intermetallic Ba₄ZnAg₂Al (#25) by r2SCAN -> cell volume (Z = 1) 290.9 Å³
AlB₅P₆ (#189) by LDA -> cell volume 196.1 Å³, number of atoms in the cell 12
tetragonal HfO₂ by PBE -> cell volume (Z = 2) 68.01 Å³
La2Ti2O7 (C2/m) by r2SCAN -> cell volume 363.1 Å³, number of atoms in the cell 22, volume per atom 16.51 Å³
InGaN2 (R-3m) by PET-OMAD-S (machine-learned potential) -> cell volume (hexagonal axes, 12 atoms) 132.0 Å³
zirconium selenide ZrSe₅ (#63) by r2SCAN+D3(BJ)-ATM -> cell volume 635.7 Å³, number of atoms in the cell 24
intermetallic HfPtZn₄ (#191) by r2SCAN -> cell volume 90.69 Å³, number of formula units Z 1
rubidium tin oxide Rb₂Sn₃O₇ (#2) by r2SCAN -> cell volume 410.9 Å³, number of atoms in the cell 24
Ti (#191) by PBEsol -> cell volume 49.17 Å³, number of atoms in the cell 3
Ag (#63) by PBEsol -> cell volume (4 atoms) 66.63 Å³
CsAu2Ga (R-3m) by r2SCAN -> cell volume (hexagonal axes) 359.2 Å³, number of atoms in the cell 12
intermetallic SrIrNi (#74) by r2SCAN -> cell volume 213.7 Å³, number of atoms in the cell 12
samarium rhodium selenide SmRhSe₃ (#62) by PBE -> cell volume 429.8 Å³, number of atoms in the cell 20, volume per atom 21.49 Å³
In₈S₃Se₃Te₂ (#156) by PBE+D3(BJ) -> cell volume 466.1 Å³, number of formula units Z 1
lutetium indium gallium oxide Lu₂InGaO₆ (#164) by PBE -> cell volume 138.8 Å³, number of formula units Z 1
barium lanthanum tantalum oxide Ba₂LaTaO₆ (#148) by PBEsol -> cell volume (hexagonal axes, 30 atoms) 479.4 Å³
ScInN2 (R-3m) by PBE -> cell volume (hexagonal axes) 293.9 Å³, number of atoms in the cell 24, volume per atom 12.24 Å³
At₄CdMg (#88) by LDA -> cell volume 990.5 Å³, number of formula units Z 4, volume per atom 41.27 Å³
intermetallic UGa₃ (#221) by MACE-MPA-0 (machine-learned potential) -> cell volume 78.79 Å³, number of atoms in the cell 4
Tl2SnTe (I-42d) by HSE06 -> cell volume (Z = 4) 625.5 Å³, volume per atom 39.09 Å³
intermetallic FeRhPd₂ (#225) by PBEsol -> cell volume (16 atoms) 224.7 Å³, volume per atom 14.04 Å³
chalcopyrite CdGeP₂ by r2SCAN -> cell volume (16 atoms) 359.5 Å³
C₂TeZr₄ (#166) by r2SCAN -> cell volume (hexagonal axes) 377.6 Å³, number of atoms in the cell 21
S₂Se₄Ti₃ (#164) by rVV10 -> cell volume (Z = 1) 192.7 Å³